DFT results

DFT (r2SCAN) gives Cr2TiSe4 (C2/m) a unit cell volume of 284.5 Å³ and a number of formula units Z of 2.
DFT-PBEsol predicts that CaPt4Ag (F-43m) has a unit cell volume of 419.3 Å³, a number of atoms in the cell of 24 and a volume per atom of 17.47 Å³.
DFT-PBEsol predicts that orthorhombic CaPtGa (Pnma, No. 62) has a unit cell volume of 232.9 Å³, a number of formula units Z of 4 and a volume per atom of 19.41 Å³.
MACE-MPA-0 (machine-learned potential) predicts that triclinic AuInTe4 (P-1, No. 2) has a unit cell volume of 183.9 Å³ and a number of atoms in the cell of 6.
MACE-MPA-0 (machine-learned potential) predicts that orthorhombic LiO3Cl (Pnma, No. 62) has a unit cell volume of 258.0 Å³ and a number of formula units Z of 4.
PET-OMat-S+D3(BJ) (machine-learned potential) gives orthorhombic Cu2BiScSe4 (Pmm2, No. 25) a unit cell volume of 203.1 Å³, a number of atoms in the cell of 8 and a volume per atom of 25.39 Å³.
AM05 gives orthorhombic CuTi (Cmcm, No. 63) a unit cell volume of 109.7 Å³, a number of formula units Z of 4 and a volume per atom of 13.71 Å³.
DFT (r2SCAN) gives hexagonal SmCuCd (P-62m, No. 189) a unit cell volume (Z = 3) of 193.3 Å³.